Simulation summary

Calculations on TiW2Nb3C3 in R3 with HSE12 yield a volume of the unit cell (hexagonal axes) of 352.2 Å³ and a number of atoms in the cell of 27.

With SG4, we obtain for thallium(I) orthovanadate in Imm2 a unit-cell volume (Z = 2) of 308.0 Å³.

Calculations on CdGaSbTe in R3m with SevenNet-0 (machine-learned potential) yield a volume of the unit cell (hexagonal axes) of 401.0 Å³ and a number of formula units Z of 3.

Calculations on NbZr3CN3 in Pmm2 with MS1 yield a unit cell volume (Z = 1) of 95.35 Å³.

With DFT (PBE), we obtain for ErDy2Co13B2 in P6/mmm a conventional cell volume (18 atoms) of 229.3 Å³.

With r2SCAN meta-GGA, we obtain for ZrTaC in F-43m a cell volume of 737.8 Å³ and a number of atoms in the cell of 48.

With PET-OMAD-S (machine-learned potential), we obtain for Ag2GaBSeS3 in P1 a unit-cell volume of 151.4 Å³, a number of atoms in the cell of 8 and a volume per atom of 18.93 Å³.

Calculations on Ba2Ta3WO12 in R-3m with r2SCAN+U yield a volume of the unit cell (hexagonal axes) of 844.0 Å³ and a number of formula units Z of 3.

Calculations on TiPt2Ni in I-4m2 with N12 yield a unit cell volume of 110.6 Å³ and a number of atoms in the cell of 8.

Calculations on AgSnBi in I4mm with DFT-LDA yield a unit cell volume (Z = 2) of 143.8 Å³.

With r2SCAN meta-GGA, we obtain for LaMgNi2Ge2 in P-3m1 a cell volume V (6 atoms) of 105.9 Å³ and a volume per atom of 17.65 Å³.

With MS1, we obtain for Ga3SbAs2 in I-4m2 a unit cell volume of 299.9 Å³ and a number of atoms in the cell of 12.